Calculated properties

compound  case  theory  E_f(H_i⁺, EF = E_VBM) from HSE06 referenced to H2(g) [eV]
Nowotny–Juza LiZnN  H interstitial defect (H(i))  the study of a defect in HSE06 (with r2SCAN+rVV10's lattice and size correction)  0.07